Calculated properties

At the r²SCAN + spin-orbit coupling level, triclinic NaMn(CO3)2 (space group P-1, No. 2) shows an orbital contribution to the Mn magnetic moment with spins oriented along [0.88 1 0.49] of -0.024 μ_B.
According to r²SCAN + spin-orbit coupling, monoclinic Co2Ni3Rh2 (space group C2/m, No. 12) has a Co orbital moment for magnetization along the b axis of 0.083 μ_B.
According to r²SCAN + spin-orbit coupling, rhombohedral Sc2Fe3Al (space group R-3m, No. 166) has an orbital moment per Sc atom (M ∥ c) of -0.003 μ_B and a μ_orb of Sc (spins ∥ a) of -0.001 μ_B.
At the r²SCAN + spin-orbit coupling level, LaCoNiSi2 (space group I-4m2) shows an orbital moment per Co atom (M ∥ c) of 0.049 μ_B, an orbital moment per Ni atom (M ∥ c) of 0.020 μ_B, a μ_orb of Co (spins ∥ a) of 0.048 μ_B and a μ_orb of Ni (spins ∥ a) of 0.008 μ_B.
At the r²SCAN + spin-orbit coupling level, rhombohedral Zr2CoZn16 (space group R3m, No. 160) shows an orbital moment per Co atom (M ∥ c) of 0.078 μ_B and a μ_orb of Co (spins ∥ a) of 0.079 μ_B.
At the r²SCAN + spin-orbit coupling level, rhombohedral Sc2Ru3Ga (space group R-3m, No. 166) shows an orbital moment per Sc atom (M ∥ c) of -0.004 μ_B and an orbital moment per Ga atom (M ∥ c) of 0.002 μ_B.
At the r²SCAN + spin-orbit coupling level, tetragonal MnCoSn4 (space group I422, No. 97) shows an orbital moment per Co atom (M ∥ c) of 0.083 μ_B and a μ_orb of Co (spins ∥ a) of 0.084 μ_B.
According to r²SCAN + spin-orbit coupling, monoclinic CoPd6Pt (space group C2/m, No. 12) has a Co orbital moment for magnetization along the b axis of 0.097 μ_B and a Pt orbital moment for magnetization along the b axis of 0.156 μ_B.
At the r²SCAN + spin-orbit coupling level, Sc2CrSbO8 (space group Cmmm) shows a Cr orbital moment for magnetization along the b axis of -0.012 μ_B and an orbital moment per Cr atom (M ∥ c) of -0.015 μ_B.
According to r²SCAN + spin-orbit coupling, tetragonal CrN (space group I4/m, No. 87) has an orbital moment per Cr atom (M ∥ c) of -0.018 μ_B.
At the r²SCAN + spin-orbit coupling level, tetragonal La2NiRh4Sb3 (space group P-4m2, No. 115) shows an orbital moment per Ni atom (M ∥ c) of 0.079 μ_B and a μ_orb of Ni (spins ∥ a) of 0.091 μ_B.
At the r²SCAN + spin-orbit coupling level, cubic HfFePtAl (space group F-43m, No. 216) shows an orbital moment per Pt atom (M ∥ c) of 0.030 μ_B.
According to r²SCAN + spin-orbit coupling, monoclinic K2MnF5·H2O (space group P21/m, No. 11) has a Mn orbital moment for magnetization along the b axis of -0.025 μ_B.
According to r²SCAN + spin-orbit coupling, tetragonal Pd4PtAu (space group P4/mmm, No. 123) has an orbital moment per Au atom (M ∥ c) of 0.003 μ_B and a μ_orb of Au (spins ∥ a) of 0.005 μ_B.
According to r²SCAN + spin-orbit coupling, Cu3FeS4 (space group P-43m) has a μ_orb of Cu (spins ∥ a) of 0.010 μ_B, a μ_orb of Fe (spins ∥ a) of 0.013 μ_B and a μ_orb of S (spins ∥ a) of 0.003 μ_B.
At the r²SCAN + spin-orbit coupling level, monoclinic TiMo4Cr (space group C2/m, No. 12) shows a Ti orbital moment for magnetization along the b axis of -0.005 μ_B.
According to r²SCAN + spin-orbit coupling, monoclinic FePd3Au (space group C2/c, No. 15) has an orbital contribution to the Au magnetic moment with spins oriented along [1 0 0.87] of 0.024 μ_B and an Au orbital moment for magnetization along the b axis of 0.023 μ_B.
According to r²SCAN + spin-orbit coupling, orthorhombic Ti5FeIr6 (space group Immm, No. 71) has a μ_orb of Fe (spins ∥ a) of 0.070 μ_B.
At the r²SCAN + spin-orbit coupling level, orthorhombic CoNiB2 (space group Amm2, No. 38) shows an orbital moment per Co atom (M ∥ c) of 0.011 μ_B and a μ_orb of Co (spins ∥ a) of 0.005 μ_B.
According to r²SCAN + spin-orbit coupling, tetragonal LiMnVF6 (space group P42nm, No. 102) has an orbital moment per V atom (M ∥ c) of -0.038 μ_B and a μ_orb of V (spins ∥ a) of -0.032 μ_B.
According to r²SCAN + spin-orbit coupling, NbCo2Ir (space group Cmcm) has a Co orbital moment for magnetization along the b axis of 0.062 μ_B.
At the r²SCAN + spin-orbit coupling level, MnZr2TaO8 (space group C2/m) shows an orbital contribution to the Mn magnetic moment with spins oriented along [1 0 −0.82] of -0.025 μ_B.
At the r²SCAN + spin-orbit coupling level, orthorhombic MnPd2Au5 (space group Pbam, No. 55) shows an orbital moment per Pd atom (M ∥ c) of 0.005 μ_B and a μ_orb of Pd (spins ∥ a) of 0.002 μ_B.
At the r²SCAN + spin-orbit coupling level, FeTaO4 (space group Pnc2) shows a μ_orb of Ta (spins ∥ a) of -0.002 μ_B and a Ta orbital moment for magnetization along the b axis of -0.004 μ_B.